Simulation summary

Fe6O15Sr4Y2 (Fmm2, No. 42) by r2SCAN+U => electron effective mass me* along the c direction 0.83 mₑ, me* along b 1.1 mₑ, a-axis electron effective mass 2.5 mₑ
C2H7N4SBr (P-1, No. 2) by r2SCAN+rVV10 => average on-site force constant of C 843 N/m, average on-site force constant of H 256 N/m, average on-site force constant of N 863 N/m, average on-site force constant of S 217 N/m, average on-site force constant of Br 34 N/m
P63/mmc V2AlC(0001) on R3c BiAlO3(11-20) by r2SCAN+rVV10 with HSE06 band edges (remark: this method failed a lab check: a barrier's change between two metals on one substrate) => Schottky barrier Φp 2.69 eV
Rb8SeSTe2 (P2/m) by SCAN+rVV10 (remark: doubtful: it includes the strain energy of another functional's geometry) => heat of formation -1.2 eV atom⁻¹
α-FeSi2/3C-SiC (001) interface by r2SCAN => interface energy E_int 2.18 J m⁻²
AgAsSe (Pnma) by the RPA on formation and cohesion (on r2SCAN's orbitals) (remark: from grey As) => E_f (RPA) -0.05 eV atom⁻¹
In4ICl3 (Cmmm) by r2SCAN + SOC => hole-band spin splitting 0.00 meV, spin-splitting parameter α of the valence band 0.00 eV Å, spin splitting of the conduction band 0.00 meV, linear spin-splitting coefficient of the conduction band 0.00 eV Å
AuMgPdZn (Pmmm, No. 47) by r2SCAN => ρλ along the worst axis 9.33 ×10⁻¹⁶ Ω m²
Cu3O4V (I-42m, No. 121) by r2SCAN + SOC (remark: The undoped crystal's own electrons and holes change the coefficient by 10 μV/K or more up to 10²⁰ per cm³ at 600 K and up to 10²⁰ at 900 K, and the second set's often at heavier doping and lower temperature too. Those values, of which some even have their sign reversed, hang on the gap, and on giving electrons and holes the same relaxation time. r2SCAN usually makes a gap too narrow. HSE06 gives these bands a gap of 1.79 eV) => thermoelectric power of the undoped crystal parallel to the a axis at 300 K -432 uV/K, thermoelectric power of the undoped crystal parallel to the a axis at 600 K -272 uV/K, thermoelectric power of the undoped crystal parallel to the a axis at 900 K -218 uV/K, thermoelectric power of the undoped crystal parallel to the c axis at 300 K -389 uV/K, thermoelectric power of the undoped crystal parallel to the c axis at 600 K -247 uV/K, thermoelectric power of the undoped crystal parallel to the c axis at 900 K -196 uV/K
BaPtSn (C2/m, No. 12) by r2SCAN => 450 nm reflectance 37 %, 550 nm reflectance 43 %, 633 nm reflectance 47 %, 650 nm reflectance 47 %
CrMo2V (F-43m, No. 216) by r2SCAN => real part of the dielectric function at 633 nm 0.34, ε2 at 633 nm 37
Mg2Pd (Fm-3m, No. 225) by r2SCAN => lowest zone-centre optic mode frequency (negative when imaginary) 193.1 cm⁻¹
Nb3Te2 (I4/mmm, No. 139) by optB86b-vdW => depth of the highest occupied state below the vacuum level in an isolated layer 4.02 eV, vacuum-level shift from one side of a freestanding layer to the other 0.00 eV, computed Eg(monolayer) − Eg(bulk) 0.00 eV, net magnetic moment per unit area of a freestanding monolayer 0 μB per nm², energy of exfoliation 30.7 meV/Å^2
InLa8 (C2/m, No. 12) by r2SCAN => volume-normalised absorption cross-section of a small spherical particle in water over 400–700 nm 14 μm²/μm³, volume-normalised absorption cross-section of a small spherical particle in water over 700–1350 nm 3.4 μm²/μm³
La2Rh2PtSi3 (Amm2) by r2SCAN => real part of the dielectric function at 633 nm 1.5, ε2 at 633 nm 14
Bi2K3Te6Ti (C2/m, No. 12) by r2SCAN+rVV10 => on-site magnetic moment m_Ti 0.94 Bohr magnetons
CaNi4Y (F-43m, No. 216) by r2SCAN => Ca 3d projected DOS at the Fermi level (states/eV per Ca atom) 0.25, Y 4d projected DOS at the Fermi level (states/eV per Y atom) 0.55, Ni 3d projected DOS at the Fermi level (states/eV per Ni atom) 0.99
BaCa2OSb2Sr (I4mm, No. 107) by r2SCAN+rVV10 => Ca–O nearest-neighbor distance 2.42 Å, Sr–O nearest-neighbor distance 2.62 Å, Ba–O nearest-neighbor distance 3.11 Å, Ca–Sb nearest-neighbor distance 3.28 Å
La2NiRhO6 (P21/c) by r2SCAN+U shifted to the HSE06 gap => computed energy difference ΔE (absorption onset minus band gap) 0.01 eV, direct absorption edge (α = 10 μm⁻¹) 1.68 eV, linear absorption coefficient (direct transitions, 589 nm) 19 per μm, theoretical maximum power conversion efficiency of a 0.5 μm thick solar cell from direct absorption 27.9 %
MgInN (R-3m) by r2SCAN => calculated density 4.70 g/cm^3, signed distance to the hull of all other phases (positive above) 293 meV/atom, E_coh 3.21 eV atom⁻¹
Al4Co3Ir (P4/mmm, No. 123) by r2SCAN => heat of formation -0.7 eV atom⁻¹
Y2Pt3AuGe4 (P-4m2) by r2SCAN => modulus of rigidity (G) 29.9 GPa, Young's modulus E 83.6 GPa, Poisson coefficient 0.40, calculated density 11.1 g/cm^3, inverse volume compressibility 137 GPa, universal elastic anisotropy (AU) 0.43
InPo2Tl (I4/mcm, No. 140) by r2SCAN+rVV10 => energy above the convex hull 0.0 meV/atom, E_coh 2.81 eV atom⁻¹, calculated density 8.87 g/cm^3, DFT+SOC formation energy -0.246 eV atom⁻¹
CsCuLaO3 (C2/m, No. 12) by r2SCAN => valence-band separation Ev1 − Ev2 within the VBM spin channel 0.00 eV